We ran r2SCAN+rVV10 shifted to the HSE06 gap on C<sub>4</sub>H<sub>4</sub>N<sub>2</sub>OS (P2<sub>1</sub>/c, no. 14) and found that its onset of direct absorption at 1 per μm is 3.24 eV, its calculated onset above band gap is 0.00 eV, its onset of direct absorption at 10 per μm is 3.39 eV, its direct absorption at 589 nm is 0.00 per μm and its efficiency of an ideal solar cell 0.5 μm thick by direct absorption is 2.6 %.
When LiCaMoF<sub>6</sub> (P4<sub>2</sub>nm, no. 102) is calculated with r2SCAN+U shifted to the HSE06 gap, the onset of direct absorption at 1 per μm is 7.48 eV, the calculated onset above band gap is 3.04 eV, the onset of direct absorption at 10 per μm is 8.47 eV, the direct absorption at 589 nm is 0.00 per μm and the efficiency of an ideal solar cell 0.5 μm thick by direct absorption is 0.0 %.
When RbYSeS (P6<sub>3</sub>mc, no. 186) is calculated with r2SCAN+rVV10 shifted to the HSE06 gap, the onset of direct absorption at 1 per μm is 3.70 eV, the calculated onset above band gap is 0.75 eV, the onset of direct absorption at 10 per μm is 3.82 eV, the direct absorption at 589 nm is 0.00 per μm and the efficiency of an ideal solar cell 0.5 μm thick by direct absorption is 0.4 %.
We ran r2SCAN+rVV10 shifted to the HSE06 gap on C7H9AuN4S2 (P-1) and found that its onset of direct absorption at 1 per μm is 3.85 eV, its calculated onset above band gap is 0.33 eV, its onset of direct absorption at 10 per μm is 3.99 eV, its direct absorption at 589 nm is 0.00 per μm and its efficiency of an ideal solar cell 0.5 μm thick by direct absorption is 0.2 %.
When PbMg<sub>3</sub>Br<sub>8</sub> (R-3m, no. 166) is calculated with r2SCAN shifted to the HSE06 gap with spin–orbit coupling, the onset of direct absorption at 1 per μm is 4.06 eV, the calculated onset above band gap is 0.45 eV, the onset of direct absorption at 10 per μm is 4.06 eV, the direct absorption at 589 nm is 0.00 per μm and the efficiency of an ideal solar cell 0.5 μm thick by direct absorption is 0.0 %.
We ran r2SCAN+rVV10 shifted to the HSE06 gap on Rb4SeS (P4/mmm) and found that its onset of direct absorption at 1 per μm is 3.21 eV, its calculated onset above band gap is 0.38 eV, its onset of direct absorption at 10 per μm is 3.76 eV, its direct absorption at 589 nm is 0.00 per μm and its efficiency of an ideal solar cell 0.5 μm thick by direct absorption is 2.6 %.
When C<sub>5</sub>H<sub>10</sub>N<sub>7</sub>NaO<sub>2</sub> (P-1, no. 2) is calculated with r2SCAN+rVV10 shifted to the HSE06 gap, the onset of direct absorption at 1 per μm is 6.43 eV, the calculated onset above band gap is 0.07 eV, the onset of direct absorption at 10 per μm is 6.49 eV, the direct absorption at 589 nm is 0.00 per μm and the efficiency of an ideal solar cell 0.5 μm thick by direct absorption is 0.0 %.
When C<sub>6</sub>H<sub>7</sub>ClO<sub>3</sub> (Pnma, no. 62) is calculated with r2SCAN+rVV10 shifted to the HSE06 gap, the onset of direct absorption at 1 per μm is 4.04 eV, the calculated onset above band gap is 0.01 eV, the onset of direct absorption at 10 per μm is 4.09 eV, the direct absorption at 589 nm is 0.00 per μm and the efficiency of an ideal solar cell 0.5 μm thick by direct absorption is 0.0 %.